r2SCAN+SOC predicts that ordered AlSb$_{0.25}$As$_{0.75}$ [P$\bar{4}$3m] (remark: The undoped crystal's own electrons and holes change the coefficient by 10 μV/K or more up to 10¹⁸ per cm³ at 900 K, and the second set's often at heavier doping and lower temperature too. Those values hang on the gap, and on giving electrons and holes the same relaxation time. r2SCAN usually makes a gap too narrow. HSE06 gives these bands a gap of 1.21 eV) has an intrinsic S at 600 K of -294 μV/K and an intrinsic S at 900 K of -176 μV/K.
HSE06+SOC gives Ag$_{2}$InGaTe$_{4}$ [I$\bar{4}$] a Seebeck coefficient S$_{a}$ of the undoped material at 600 K of -518 μV/K, a Seebeck coefficient S$_{a}$ of the undoped material at 900 K of -332 μV/K, a S$_{c}$ (undoped, 600 K) of -499 μV/K and a S$_{c}$ (undoped, 900 K) of -325 μV/K.
r2SCAN+SOC gives CaSb$_{2}$Te$_{4}$ [R$\bar{3}$m] (remark: The undoped crystal's own electrons and holes change the coefficient by 10 μV/K or more up to 10¹⁸ per cm³ at 600 K and up to 10¹⁹ at 900 K, and the second set's often at heavier doping and lower temperature too. Those values, of which some even have their sign reversed, hang on the gap, and on giving electrons and holes the same relaxation time. r2SCAN usually makes a gap too narrow. HSE06 gives these bands a gap of 0.53 eV) an intrinsic S at 300 K of -174 μV/K, an intrinsic S at 600 K of -98 μV/K and an intrinsic S at 900 K of -71 μV/K.
HSE06+SOC gives BiTeSe [C2/m] a Seebeck coefficient along the most conductive principal axis at 300 K without doping of 482 μV/K, a Seebeck coefficient along the most conductive principal axis at 600 K without doping of 253 μV/K, a Seebeck coefficient along the most conductive principal axis at 900 K without doping of 90 μV/K, a thermoelectric power of the undoped crystal along its second-best conducting axis at 300 K of -251 μV/K, a thermoelectric power of the undoped crystal along its second-best conducting axis at 600 K of -72 μV/K and a thermoelectric power of the undoped crystal along its second-best conducting axis at 900 K of 15 μV/K.